YMgZn3 [Cmcm] by r2SCAN -> ΔH_f -0.30 eV/atom
Ti2CoAl [F-43m] by PBEsol -> ΔH_f -0.27 eV/atom
rhombohedral La2CuZn [R3m] by rVV10 -> ΔH_f -0.18 eV/atom
tetragonal LaYNb2O8 [I-4] by LDA (remark: doubtful: it includes the strain energy of another functional's geometry) -> ΔH_f -3.53 eV/atom
monoclinic Na2NpMoO6 [P21/c] by r2SCAN+U -> ΔH_f -2.43 eV/atom
cubic MgMnCu4 [F-43m] by r2SCAN -> ΔH_f -0.07 eV/atom
monoclinic Nb19Ge5 [P2/m] by r2SCAN -> ΔH_f -0.30 eV/atom
seligmannite PbCuAsS3 by revTPSS -> ΔH_f -0.28 eV/atom
monoclinic Mg8Ru5Os3B32 [Pm] by r2SCAN+rVV10 -> ΔH_f -0.23 eV/atom
MoPd4 [I4/m] by r2SCAN -> ΔH_f -0.08 eV/atom
trigonal NiCu [P-3m1] by r2SCAN -> ΔH_f 0.04 eV/atom
KGe3As3 [Pnma] by r2SCAN+rVV10 -> ΔH_f -0.25 eV/atom
tetragonal CdHgC4N4Se4 [I-4] by r2SCAN+D3(BJ)-ATM (remark: doubtful: it includes the strain energy of another functional's geometry) -> ΔH_f 0.22 eV/atom
monoclinic Zn2In2As2SeS [Pm], (2,2) superlattice by HSE06 -> ΔH_f -0.56 eV/atom
cubic VRuIrGa [F-43m] by PBEsol -> ΔH_f -0.42 eV/atom
tetragonal La12YMg3 [P4/mmm] by r2SCAN -> ΔH_f -0.03 eV/atom
orthorhombic La3PSe6 [Cmc21] by r2SCAN+rVV10 -> ΔH_f -1.71 eV/atom
tetragonal SrAg6As2 [P4/mmm] by r2SCAN -> ΔH_f -0.28 eV/atom
tetragonal RbNaTe [P4/nmm] by r2SCAN+rVV10 -> ΔH_f -1.21 eV/atom
NbPt6Zn [P4/mmm] by SevenNet-0 (machine-learned potential) -> ΔH_f -0.52 eV/atom
monoclinic Na2CuP4O12 [C2/c] by r2SCAN -> ΔH_f -2.21 eV/atom
rhombohedral Sn4Sb3 [R-3m] by r2SCAN+rVV10 -> ΔH_f -0.01 eV/atom
dissakisite CaLaMgAl2Si3O12(OH) by r2SCAN -> ΔH_f -3.17 eV/atom
hexagonal TaZrB4 [P6/mmm] by LDA -> ΔH_f -0.93 eV/atom